Calculated properties

r2SCAN meta-GGA gives orthorhombic YbBiGeO₅ (Pbca, orthorhombic) a ΔE_hull of 0.0 meV/atom, an E_coh of 5.05 eV atom⁻¹, a D_calc of 8.04 g/cm^3 and a formation enthalpy with spin-orbit coupling of -2.211 eV atom⁻¹.
r2SCAN meta-GGA gives Ta3Ru4Ga (P4/mmm) an electric field gradient Vzz at Ru of 2.02 ×10²¹ V/m², a Ru quadrupolar asymmetry parameter ηQ of 0.15, an unsigned quadrupole coupling constant (QCC) of Ru of 22.5 MHz, a highest ν_NQR(Ru) of 6.72 MHz, an electric field gradient Vzz at Ga of 0.79 ×10²¹ V/m² and a Ga quadrupolar asymmetry parameter ηQ of 0.00.
r²SCAN+rVV10 with HSE06 band edges gives a P4/nmm ZrSiSe(001)/P6₃/mmc YCuO₂(101̄0) stack (remark: this method failed a lab check: a barrier's change between two metals on one substrate) a ΦBn of 1.87 eV and a ΦBp of 2.06 eV.
r²SCAN+rVV10 predicts that orthorhombic KLiThSe₃ (Cmcm, orthorhombic) (at 300 K) has a median heat-carrier speed in the least thermally conductive direction of 1.0 km s⁻¹ and a median heat-carrier lifetime in the least thermally conductive direction of 11 ps.
HSE06+SOC predicts that electrons in monoclinic C₉H₉Br₂CuN₂ (C2/m, monoclinic) (remark: The electrons are so heavy that they may hop rather than move in bands, which the calculation assumes) has a thermopower at 600 K for a doping level of 1e+18 cm⁻³ of -757 uV/K, a thermopower at 600 K for a doping level of 1e+19 cm⁻³ of -559 uV/K, a thermopower at 600 K for a doping level of 1e+20 cm⁻³ of -360 uV/K and a thermopower at 600 K for a doping level of 1e+21 cm⁻³ of -156 uV/K.
r2SCAN meta-GGA gives rhombohedral TmAu₃Al₇ (R3̄c, rhombohedral) a 450 nm reflectance of 59 %, a 550 nm reflectance of 58 %, a 633 nm reflectance of 58 % and a 650 nm reflectance of 58 %.
r²SCAN+U predicts that monoclinic BaCaFe₄O₇ (Cc, monoclinic) (remark: without LO-TO splitting) has an ω_max(Γ) of 677 cm-1.
r2SCAN meta-GGA predicts that tetragonal GdCoSi (P4/nmm, tetragonal) has a formation energy per atom of -0.67 eV atom⁻¹.